{"formula": "RuCo2Ni", "sg": "Cm", "case": "+4.5% biaxial strain in the (010) plane", "xc": "PBEsol", "remark": "doubtful", "strain energy per atom [meV atom⁻¹]": 55.73}
{"formula": "Ag2Zn", "sg": "I4/mmm", "case": "-1.2% biaxial strain in the (100) plane", "xc": "HSE06", "remark": "doubtful", "strain energy per atom [meV atom⁻¹]": 1.056}
{"formula": "Rb2KAs", "sg": "P63/mmc", "case": "+1% biaxial strain in the (0001) plane, other dimensions held", "xc": "r²SCAN", "strain energy per atom [meV atom⁻¹]": 0.812, "average in-plane stress (tensile positive) [GPa]": 0.336}
{"formula": "Cu3Al", "sg": "P63/mmc", "case": "-2.25% biaxial strain in the (10-10) plane", "xc": "PET-MAD-S 1.6 (machine-learned potential)", "strain energy per atom [meV atom⁻¹]": 9.828, "average in-plane stress (tensile positive) [GPa]": -5.942}
{"formula": "SrSi2-type BaSi₂", "case": "[001] axis strained uniaxially by +1.5%", "xc": "r²SCAN", "strain energy per atom [meV atom⁻¹]": 1.262, "uniaxial stress (tension positive) [GPa]": 1.045}
{"formula": "PdPtCo₂Si₂", "sg": "P4mm", "case": "[110] axis strained uniaxially by +2.25%", "xc": "PET-OMat-S (machine-learned potential)", "strain energy per atom [meV atom⁻¹]": 3.838, "uniaxial stress (tension positive) [GPa]": 4.199}